First-principles data

compound, space group, method, result
orthorhombic antiperovskite Ba3GeO, -, r2SCAN+rVV10, volume of the conventional unit cell 609.6 Å³; number of atoms in the cell 20; volume per atom 30.48 Å³
rock-salt PbSe, -, GGA-PBEsol, unit cell volume 227.4 Å³; number of formula units Z 4
Li3Hg, Fm-3m, GGA-PBE, unit-cell volume (16 atoms) 278.7 Å³
BeLiAs, R-3m, r²SCAN, "unit cell volume (hexagonal axes, Z = 6) 266.8 Å³"
SnRb2Cl4Br2, I4/mmm, r²SCAN, cell volume (Z = 2) 560.8 Å³
Zr2Ni3In5, Cmc21, r²SCAN, volume of the unit cell (Z = 4) 735.2 Å³; volume per atom 18.38 Å³
HgCu2SiTe2Se2, C2, HSE06, unit-cell volume (Z = 2) 406.7 Å³; volume per atom 25.42 Å³
B2 MgAu, Pm-3m, MACE-MPA-0 (machine-learned potential), cell volume V 35.99 Å³; number of formula units Z 1
NiNa2O3, C2/m, MACE-MPA-0 (machine-learned potential), unit cell volume (Z = 4) 256.1 Å³
Cu4Sc3Y, P4/mmm, GGA-PBEsol, conventional cell volume (Z = 1) 139.4 Å³
ZnSiO3, R32, rigid-ion Morse (force field), "unit-cell volume (hexagonal axes, Z = 6) 268.6 Å³"
In2Hf3N4, P-3m1, GGA-PBEsol, conventional cell volume 120.2 Å³; number of atoms in the cell 9
ScSbTe3, R3m, r2SCAN+rVV10, volume of the conventional unit cell (hexagonal axes) 469.6 Å³; number of formula units Z 3
DyMn6Sn6, P6/mmm, r²SCAN, volume of the conventional unit cell 250.8 Å³; number of atoms in the cell 13
NiCoZr2, P-1, r²SCAN, unit cell volume 129.4 Å³; number of formula units Z 2
EuIn2Si2, P4mm, PET-OMat-S (machine-learned potential), conventional cell volume (Z = 1) 146.1 Å³